Simulation summary

Compound  Space group  Theory  Result
cubic ZrRuMnAl  F-43m  GGA-PBEsol  volume of the unit cell 236.1 Å³; number of atoms in the cell 16; volume per atom 14.75 Å³
tetragonal CaTiO3  P4mm  GGA-PBE  cell volume V (Z = 1) 61.47 Å³
tetragonal SbO2  I4_1/amd  SevenNet-0 (machine-learned potential)  unit cell volume 190.1 Å³; number of atoms in the cell 12
tetragonal PbZrO3  P4mm  MACE-MPA-0 (machine-learned potential)  cell volume V 75.96 Å³; number of formula units Z 1
tetragonal LaIrPN  P4/nmm  r2SCAN meta-GGA  volume of the unit cell 127.1 Å³; number of formula units Z 2
monoclinic InGaSe3  Cc  r²SCAN+rVV10  cell volume V 528.8 Å³; number of atoms in the cell 20
trigonal RhPt2Ga2  P-3m1  PET-OMat-S (machine-learned potential)  cell volume 79.69 Å³; number of formula units Z 1; volume per atom 15.94 Å³
LiRhAl2  Fm-3m  PET-OMAD-S (machine-learned potential)  unit-cell volume (16 atoms) 213.5 Å³; volume per atom 13.35 Å³
triclinic Mn3Br7  P-1  r²SCAN+U+rVV10  unit-cell volume (Z = 1) 272.7 Å³
trigonal Sn3Ge3Si2  P3m1  SevenNet-0 (machine-learned potential)  unit-cell volume 218.7 Å³; number of atoms in the cell 8; volume per atom 27.34 Å³
monoclinic HfTiO4  C2/m  PET-OMat-S (machine-learned potential)  cell volume V 323.5 Å³; number of atoms in the cell 24
monoclinic Cd2Hg3SeTe4  C2  DFT-LDA  unit cell volume (20 atoms) 629.2 Å³
Sc2Rh4Ag2B  I4/mmm  GGA-PBEsol  unit cell volume (Z = 2) 261.7 Å³
Sc2TiSiO7  Cm  MACE-MPA-0 (machine-learned potential)  unit cell volume 278.4 Å³; number of formula units Z 2
tetragonal ZrTi4N5  I4/mmm  DFT-LDA  volume of the unit cell 194.1 Å³; number of formula units Z 2
monoclinic InGa3NAs3  Cm  HISS  unit-cell volume 326.5 Å³; number of atoms in the cell 16; volume per atom 20.41 Å³
CGe3Si  Imm2  GGA-PBEsol  cell volume 349.7 Å³; number of atoms in the cell 20; volume per atom 17.49 Å³
orthorhombic TaNbMo2P4  Pmm2  HSE06 hybrid DFT  volume of the unit cell (8 atoms) 118.7 Å³
LiCoPO4  Pnma  r²SCANh  cell volume V (Z = 4) 280.3 Å³
rhombohedral CuFe4Au3O8  R-3m  r²SCAN+U  volume of the unit cell (hexagonal axes, Z = 3) 587.0 Å³
tetragonal Li2Ca2AsP  P-4m2  GGA-PBEsol  unit cell volume 137.9 Å³; number of formula units Z 1
rhombohedral Ga3Al4Sb7  R3m  PET-MAD-S 1.6+D3(BJ) (machine-learned potential)  cell volume (hexagonal axes) 1209 Å³; number of atoms in the cell 42; volume per atom 28.79 Å³
trigonal Hf4In2CN  P-3m1  r2SCAN meta-GGA  volume of the conventional unit cell 137.2 Å³; number of atoms in the cell 8
rock-salt LiCl  -  PET-MAD-S 1.6 (machine-learned potential)  cell volume V (Z = 4) 134.2 Å³; volume per atom 16.78 Å³
tetragonal HfZr3S8  P-4m2  MACE-MPA-0 (machine-learned potential)  conventional cell volume 251.1 Å³; number of formula units Z 1
BiVSe2  C2  r2SCAN meta-GGA  unit cell volume (16 atoms) 394.7 Å³
Si5Ge6C  Pm  r2SCAN meta-GGA  unit cell volume (12 atoms) 235.7 Å³; volume per atom 19.64 Å³
tetragonal AgNi2AlO4  I-42m  GGA-PBEsol  unit cell volume 183.2 Å³; number of formula units Z 2
hexagonal CaI2  P-62m  GGA-PBEsol  unit cell volume 297.9 Å³; number of formula units Z 3
monoclinic La15Ni8O32  Cm  r2SCAN meta-GGA  unit cell volume 1478 Å³; number of formula units Z 2; volume per atom 13.44 Å³
rhombohedral RbLi2Bi  R3m  PET-OMat-S (machine-learned potential)  volume of the conventional unit cell (hexagonal axes) 420.5 Å³; number of formula units Z 3
BaMgSe2O6  R-3  HSE06 hybrid DFT  unit-cell volume (hexagonal axes, 30 atoms) 451.0 Å³; volume per atom 15.03 Å³